First-principles data

Crystal & Space group & Theory & Result \\
\hline
CdZnTiO4 & Cmcm & r²SCAN & m$_{e}$* along c 0.56 m_e; electron effective mass along a 0.65 m_e; electron mass parallel to the b-axis 0.71 m_e \\
FLa$_{3}$N$_{4}$Si & #62 & r²SCAN & m$_{e}$* along c 1.3 m_e; electron effective mass along a 1.7 m_e; electron mass parallel to the b-axis 1.9 m_e \\
Sr3HoRhO6 & R-3c & r²SCAN & in-plane electron effective mass m*$_{ab}$ 6.4 m_e; m$_{e}$* along c 4.1 m_e \\
KCO & I4/mmm & r²SCAN & in-plane electron effective mass m*$_{ab}$ 0.54 m_e; m$_{e}$* along c 1.3 m_e \\